Simulation summary

Task: estimate the r²SCAN+U result for LiLa4CoO8 (space group Cmmm).
Answer: mean local plus induced spin moment per Co atom 2 μ_B

Q: What does r²SCAN+rVV10 give for Fe(110) on Fe3Al(110)?
A: The interfacial work of separation is 5.40 J/m^2, the minimum distance across the interface d_min is 2.41 Å and the work function of the film minus that of the substrate is 0.144 eV.

Task: estimate the GGA-PBEsol result for Rb2SrCd2S4 (space group C2/m).
Answer: static εr 10.6

Q: What does r2SCAN meta-GGA give for ZnGa7Al4 (space group P-1)?
A: The interband ε2 at 3 eV is 4.4 and the interband ε2 at 5 eV is 0.88.

Q: What does r²SCAN with HSE06 band edges give for a nitrogen-on-oxygen substitution in Bi2S6O21 (space group P-1) (2i Wyckoff site with reduced coordinates (0.26, 0.72, 0.44))?
A: The (+/0) CTL above the VBM is 0.76 eV, the (+/0) CTL below the CBM is 5.19 eV, the (0/−) CTL above the VBM is 2.08 eV and the (0/−) CTL below the CBM is 3.88 eV.

Q: What does r²SCAN+rVV10 with HSE06 band edges give for Sb on As's site in Al4SbAs3 (space group P-43m) (in the growth that favours it most)?
A: The ΔHf (EF = E_VBM + Eg/2) is 0.07 eV.

Task: estimate the MACE-MPA-0 (machine-learned potential) result for BaTa4O6 (space group P4/mmm).
Answer: lowest optical-branch frequency at the BZ center (negative for an imaginary mode) 62.65 1/cm

Task: estimate the r²SCAN+rVV10 result for C4H21NO6 (space group P2_1/m).
Answer: hull distance 41 meV/atom, atomisation energy per atom 3.85 eV per atom and crystallographic density Dx 1.23 g/cc